Calculated properties

1. interface between W (110) and Ti-terminated Ti2GaC (0001): r2SCAN+rVV10 W_sep 5.85 J m-2, work of adhesion (lesser of the work of separation and twice the metal surface energy) 5.85 J m-2, wetting angle θ 60.3 deg, interlayer distance at the interface 2.33 Å
2. hexagonal Cr2AlC (0001) on top of orthorhombic Cr3C (001): r2SCAN+rVV10 W_sep 5.94 J m-2, shortest nearest-neighbor distance across the interface 2.21 Å, work function of the film minus that of the substrate 0.32 eV
3. R-3c CaCO3(10-14) on Ibam SiS2(010): r2SCAN+rVV10 W_sep 0.28 J m-2, shortest nearest-neighbor distance across the interface 3.02 Å, interface dipole Δ 0.24 eV
4. cubic TiW (100) [bcc (100)] on top of cubic TiTc (110), coincidence cell 4: r2SCAN+rVV10 W_sep 4.48 J m-2, shortest nearest-neighbor distance across the interface 2.21 Å, work function of the film minus that of the substrate -0.798 eV
5. tetragonal InGaP2 (100) [zincblende (110)] on top of cubic GaP (110): r2SCAN+rVV10 W_sep 2.02 J m-2, distance between the closest film and substrate atoms 2.33 Å, interface dipole Δ 0.12 eV
6. orthorhombic MgB4 (101) on top of cubic NaF (100): r2SCAN+rVV10 W_sep 0.79 J m-2, shortest nearest-neighbor distance across the interface 1.77 Å, interface dipole Δ 2.61 eV
7. P63/mmc NiAs(10-10) on Fm-3m Cu(110): r2SCAN+rVV10 W_sep 2.51 J m-2, shortest nearest-neighbor distance across the interface 2.46 Å, work function of the film minus that of the substrate 0.547 eV
8. tetragonal SnO (001) on top of orthorhombic P (010): r2SCAN+rVV10 W_sep 0.310 J m-2, shortest nearest-neighbor distance across the interface 3.70 Å, interface dipole Δ -0.217 eV
9. interface between Ag (111) and Nb-terminated Nb2AlC (0001): r2SCAN+rVV10 W_sep 3.25 J m-2, work of adhesion (lesser of the work of separation and twice the metal surface energy) 2.48 J m-2, wetting angle θ 0 deg, interlayer distance at the interface 2.49 Å
10. orthorhombic Cs2P3 (100) on top of cubic GeTe (110): r2SCAN+rVV10 W_sep 0.35 J m-2, shortest nearest-neighbor distance across the interface 2.49 Å, interface dipole Δ -1.97 eV
11. tetragonal Ba3In2O6 (001) on top of cubic HfO2 (111): r2SCAN+rVV10 W_sep 0.95 J m-2, shortest nearest-neighbor distance across the interface 2.09 Å, interface dipole Δ -2.92 eV
12. Fm-3m LuS(100) on I41/amd YSi2(001): r2SCAN+rVV10 W_sep 1.57 J m-2, shortest nearest-neighbor distance across the interface 2.72 Å, work function of the film minus that of the substrate -2.06 eV
13. P-3m1 Mg3Nb6O11(01-12) on Cmc21 BaMgF4(010): r2SCAN+rVV10 W_sep 1.13 J m-2, shortest nearest-neighbor distance across the interface 2.03 Å, interface dipole Δ 1.03 eV
14. cubic PrMg (100) on top of cubic PbSe (100): r2SCAN+rVV10 (remark: this method failed a lab check: work of separation) W_sep 1.63 J m-2
15. F-43m YPtSb(110) on Pnma GeSe(100): r2SCAN+rVV10 W_sep 0.96 J m-2, shortest nearest-neighbor distance across the interface 2.46 Å, interface dipole Δ -0.37 eV
16. cubic Rh (100) on top of trigonal Ni2In3 (10-10): r2SCAN+rVV10 W_sep 3.77 J m-2, shortest nearest-neighbor distance across the interface 2.52 Å, work function of the film minus that of the substrate 0.89 eV
17. cubic CaF2 (111) on top of cubic BeS (110): r2SCAN+rVV10 W_sep 0.994 J m-2, shortest nearest-neighbor distance across the interface 1.53 Å, interface dipole Δ -1.55 eV
18. I4/mcm Cr5B3(101) on P6422 TaSi2(0001): r2SCAN+rVV10 W_sep 4.91 J m-2, shortest nearest-neighbor distance across the interface 2.08 Å, work function of the film minus that of the substrate 0.27 eV
19. Fm-3m Ag(111) on C2/c BiO2(100): r2SCAN+rVV10 (remark: this method failed a lab check: work of separation) W_sep 0.461 J m-2
20. tetragonal PbTiO3 (100) on top of cubic Na2O (111), coincidence cell 2: r2SCAN+rVV10 W_sep 1.39 J m-2, shortest nearest-neighbor distance across the interface 1.82 Å, interface dipole Δ 3.18 eV
21. F-43m InSb(110) on R-3m KLuS2(0001): r2SCAN+rVV10 W_sep 0.21 J m-2, shortest nearest-neighbor distance across the interface 3.53 Å, interface dipole Δ 2.21 eV
22. hexagonal Ru2B3 (10-10) on top of cubic LaSe (100): r2SCAN+rVV10 W_sep 2.23 J m-2, shortest nearest-neighbor distance across the interface 2.61 Å, work function of the film minus that of the substrate 2.82 eV
23. TiSi2 (021) (Cmcm) on top of cubic ZnS (110): r2SCAN+rVV10 (remark: this method failed a lab check: work of separation) W_sep 0.828 J m-2
24. interface between Rh (001) and Mg2SiO4 (100): r2SCAN+rVV10 (remark: this method failed a lab check: a work of adhesion's change between two substrates) W_sep 1.12 J m-2, work of adhesion (lesser of the work of separation and twice the metal surface energy) 1.12 J m-2, wetting angle θ 130 deg